Ag2GaLuSe4 in I-4 was studied in WC, where its volume of the unit cell equals 422.2 Å³ and its number of formula units Z equals 2.
Within PET-OMAD-S (machine-learned potential), Sc8AgGa2 in C2/m is found to have a volume of the unit cell (22 atoms) of 468.4 Å³.
LaPtSi3 in I4mm was studied in PBEsol, where its volume of the unit cell (Z = 2) equals 179.8 Å³ and its volume per atom equals 17.98 Å³.
Within r2SCAN, GeNZr2 in P6_3/mmc is found to have a volume of the unit cell (Z = 2) of 126.9 Å³.
Zn12Zr in I4/mmm was studied in r2SCAN, where its volume of the unit cell equals 378.6 Å³ and its number of formula units Z equals 2.
Within r2SCAN+rVV10, GeO3Pb in R-3 is found to have a volume of the unit cell (hexagonal axes) of 450.3 Å³ and a number of atoms in the cell of 30.
As3MnSr2Zn in C2/m was studied in PBE, where its volume of the unit cell equals 691.0 Å³ and its number of formula units Z equals 4.
ordered In1.5Ga0.5O3 in R3 was studied in PET-MAD-S 1.6 (machine-learned potential), where its volume of the unit cell (hexagonal axes, 30 atoms) equals 356.3 Å³ and its volume per atom equals 11.88 Å³.
Within r2SCAN, KGd(CO3)F2 in Fddd is found to have a volume of the unit cell (128 atoms) of 1704 Å³.
Within PET-OMat-S (machine-learned potential), As2Ga2InSb in Cm is found to have a volume of the unit cell of 332.1 Å³, a number of formula units Z of 2 and a volume per atom of 27.68 Å³.
Within AM05, CrIn4 in Im-3m is found to have a volume of the unit cell (Z = 2) of 231.8 Å³ and a volume per atom of 23.18 Å³.
ClMoNa3O4 in P4/nmm was studied in r2SCAN, where its volume of the unit cell equals 295.0 Å³, its number of atoms in the cell equals 18 and its volume per atom equals 16.39 Å³.
B8As4Bi3Sb in I-4m2 was studied in PBE, where its volume of the unit cell equals 539.8 Å³ and its number of atoms in the cell equals 32.
NpS3 in P2_1/m was studied in r2SCAN+rVV10, where its volume of the unit cell (8 atoms) equals 189.5 Å³.
Within r2SCAN, GeSiZr in Pm is found to have a volume of the unit cell (6 atoms) of 104.9 Å³.
Within PET-MAD-S 1.6 (machine-learned potential), InBNSb in R3m is found to have a volume of the unit cell (hexagonal axes) of 208.4 Å³, a number of formula units Z of 3 and a volume per atom of 17.36 Å³.
Within r2SCAN, FMoO4Sc in C2/m is found to have a volume of the unit cell of 465.9 Å³ and a number of formula units Z of 4.
K3Na2P2Rb in P3m1 was studied in LDA, where its volume of the unit cell equals 229.9 Å³ and its number of formula units Z equals 1.
Within PBEsol, Ag4CaS4Sr in C2/m is found to have a volume of the unit cell of 411.2 Å³ and a number of formula units Z of 2.
AlGaS3 in Cm was studied in PET-MAD-S 1.6 (machine-learned potential), where its volume of the unit cell equals 381.9 Å³, its number of formula units Z equals 4 and its volume per atom equals 19.09 Å³.
Within r2SCAN, B4Ga3P7 in I-4m2 is found to have a volume of the unit cell (Z = 2) of 421.2 Å³.
Within MACE-MPA-0 (machine-learned potential), CdCs2GeS4 in I-4 is found to have a volume of the unit cell of 508.4 Å³ and a number of formula units Z of 2.
Within vdW-DF2, antifluorite Li2S in Fm-3m is found to have a volume of the unit cell (12 atoms) of 190.2 Å³ and a volume per atom of 15.85 Å³.
Within PBE0, Ba3La4O9 in R3 is found to have a volume of the unit cell (hexagonal axes, 48 atoms) of 943.2 Å³.